r²SCAN gives Na15Pb4 [I-43d] a free-carrier plasma frequency of 1.01 eV, a root-mean-square Fermi velocity of 1.60 ×10⁵ m/s, a ρ·λ of 86.1 ×10⁻¹⁶ Ω m² and a spin polarization of the current of -74 %.
r²SCAN gives Ca3IrIn3Ge2 [P-62m, hexagonal] a CIELAB lightness L* of 77, a CIELAB a* of -4, a CIELAB yellow-blue coordinate b* of 2 and a CIELAB chroma C* of 4.
HISS+SOC gives Ta8AlGaGe2 [P422] (+1.2% biaxial strain in the (001) plane) an average DOS within approximately ±0.4 eV of the Fermi level of 0.387 states/eV per atom and an average in-plane stress (tensile positive) of 5.212 GPa.
r2SCAN+U predicts that MgTi2O4 [I41/a] has a net spin moment of 0.0 Bohr magnetons per atom.
r²SCAN predicts that FeSiP6 [C2/m] has a mean Bader effective charge Q_B of Fe of 0.33 e, a mean Bader effective charge Q_B of Si of 1.92 e and a mean Bader effective charge Q_B of P of -0.37 e.
r²SCAN gives YMg4Pd2 [P42/mnm, tetragonal] a CIELAB lightness L* of 84, a CIELAB a* of -2, a CIELAB yellow-blue coordinate b* of 4 and a CIELAB chroma C* of 4.
r2SCAN0 predicts that strontium hafnate (SrHfO3) [R-3c, rhombohedral] has a cell volume per atom of 14 Å^3/atom.
HSE predicts that Li2Ga2Nb2O9 [P-3c1] has a cell volume per atom of 11 Å^3/atom.